Simulation summary

Formula; Symmetry; Theory; Remark; Result
Cs2Np2O7; No. 55; r2SCAN+U; -; net magnetic moment 0.00 μB/formula unit
Lu2Ni3B6; No. 65; DFT (r2SCAN); the magnetic order is undecided; total magnetic moment 0.4 μB/formula unit
RbDyO2; No. 166; OFR2; other calculations of this phase find no net moment; net moment 5.0 μB per formula unit
NiOTe; No. 129; DFT (r2SCAN); -; magnetic moment 0.00 μB/formula unit
Ni2VPb; No. 139; DFT (r2SCAN); -; total magnetic moment 0.00 μB per formula unit
AsHBr2; No. 36; rev-vdW-DF2; -; net magnetic moment per formula unit 0.00 μB
CrFePt6; No. 123; rMS-RPBEl; other calculations of this phase find no net moment; net magnetic moment per formula unit 7.36 μB
CaZnFe4O8; No. 160; rSCAN; -; total magnetic moment 10.01 μB per formula unit